Calculated properties

[HSE06+D3(BJ)] SnPtS3Se (space group Cm): unit cell volume (Z = 2) = 249.0 Å³
[r²SCAN] CrRuB8 (space group P21212, #18): cell volume (20 atoms) = 156.0 Å³, volume per atom = 7.800 Å³
[r²SCAN] Ge2TeS3 (space group C2): cell volume V (12 atoms) = 329.5 Å³
[r²SCAN] La6YRh4 (space group P1): cell volume (11 atoms) = 304.9 Å³